Compound	Space group	Theory	Remark	Result
H$_{7}$Mg$_{2}$Mn	No. 15	DFT-PBE	-	total spin moment 0.00 μB per formula unit
Li<sub>2</sub>ZnSn	F-43m, No. 216	DFT (r2SCAN)	-	magnetic moment per formula unit 0.00 μB
Ba<sub>3</sub>Pd<sub>2</sub>Zn	Pnma, No. 62	DFT (r2SCAN)	-	magnetic moment 0.00 μB per formula unit
EuPtBr<sub>6</sub>	C2/c, No. 15	r²SCAN+rVV10	-	total magnetic moment 6.98 μB per formula unit
La<sub>2</sub>PtZn	P2<sub>1</sub>/m, No. 11	DFT (r2SCAN)	-	total magnetization per formula unit 0.00 μ_B
Sr2CaMn3O9	Fmm2	PBE+U	another spin order may be lower	magnetic moment 9.33 μB per formula unit
Si<sub>5</sub>O<sub>7</sub>Cl<sub>6</sub>	C2, No. 5	DFT (r2SCAN)	-	net magnetic moment 0.00 μB per formula unit
La<sub>4</sub>Ni<sub>4</sub>Fe<sub>3</sub>RuAl<sub>8</sub>	I-42m, No. 121	DFT-PBEsol	another spin order may be lower	magnetic moment 2.69 μB/formula unit
RbAg<sub>3</sub>Cu<sub>4</sub>Al<sub>8</sub>Te<sub>16</sub>	I-4, No. 82	HSEsol	-	total magnetic moment 0.00 μB per formula unit
KPbVO4	Pnma	PBE+U	-	net moment per formula unit 0.00 μB
Ag2InGaS4	I-4	hybrid DFT (HSE06)	-	net moment per formula unit 0.00 μB
Ru<sub>2</sub>IrO<sub>5</sub>	Pmn2<sub>1</sub>, No. 31	DFT (r2SCAN)	the magnetic order is undecided	net magnetic moment 0.50 μB per formula unit
vanadium dioxide	P6<sub>3</sub>mc, No. 186	HSE12s	another spin order may be lower	magnetic moment 1.00 μB per formula unit
RbMg<sub>2</sub>HTe<sub>2</sub>	P4/mmm, No. 123	r²SCAN+rVV10	-	net magnetic moment 0.00 μB per formula unit
La<sub>2</sub>MoFeGe<sub>2</sub>	P-4m2, No. 115	DFT-PBE	another spin order may be lower	magnetic moment 1.79 μB/formula unit
Au<sub>2</sub>TiAl	P4/mmm, No. 123	optB86b-vdW	-	total spin moment per formula unit 0.74 μB
MnHgI<sub>2</sub>	C2/m, No. 12	PBEsol+U	-	net magnetic moment 0.00 μB per formula unit
Cu<sub>2</sub>SiS<sub>3</sub>	C2, No. 5	hybrid DFT (HSE06)	-	magnetic moment 0.00 μB per formula unit
Cs4Tl2PbHg8CdS16	F222	DFT (r2SCAN)	-	total spin moment 0.00 μB/formula unit
Sr4CaO5	C2/m	DFT (r2SCAN)	-	net moment 0.00 μB/formula unit
Gd<sub>2</sub>SnSi<sub>2</sub>	P4/mbm, No. 127	PBE+U	-	net magnetic moment 0.00 μB per formula unit
Suzuki-type Li<sub>6</sub>MgBr<sub>8</sub>	-	hybrid DFT (HSE06)	-	magnetic moment 0.00 μB/formula unit
TaMnNi<sub>2</sub>	P4/mmm, No. 123	PBEsol+SOC	-	magnetic moment per formula unit 1.76 μB
LiCuRuBr<sub>6</sub>	R3, No. 146	HLE16	another spin order may be lower	total magnetic moment 2.00 μB/formula unit
BeAl<sub>2</sub>SiN<sub>4</sub>	I-42m, No. 121	hybrid DFT (HSE06)	-	magnetic moment per formula unit 0.00 μB
corderoite (Hg<sub>3</sub>S<sub>2</sub>Cl<sub>2</sub>)	-	hybrid DFT (HSE06)	-	magnetic moment per formula unit 0.00 μB
NaScTeSe	P3m1	DFT (r2SCAN)	-	magnetic moment 0.00 μB per formula unit
CdGeO3 ilmenite	R-3	hybrid DFT (HSE06)	-	net moment 0.00 μB/formula unit
Co<sub>2</sub>Pd<sub>8</sub>Ga	C2/m, No. 12	DFT-PBEsol	another spin order may be lower	net moment 5.59 μB/formula unit
Cs<sub>4</sub>Au<sub>3</sub>F<sub>13</sub>	C2/m, No. 12	DFT (r2SCAN)	-	magnetic moment 0.00 μB/formula unit
Li<sub>2</sub>PdO<sub>3</sub>	C2/m, No. 12	hybrid DFT (HSE06)	-	magnetic moment 0.00 μB/formula unit
La<sub>5</sub>Sn<sub>2</sub>P<sub>2</sub>	Cmce, No. 64	r²SCAN+rVV10	-	total magnetic moment 0.00 μB/formula unit